Simulation summary

## Nb3Ni2Si in Fd-3m
GGA-PBEsol results
unit-cell volume (96 atoms): 1362 Å³

## Y2Ru5Ga9 in I4/mmm
r²SCAN results
unit cell volume (32 atoms): 503.7 Å³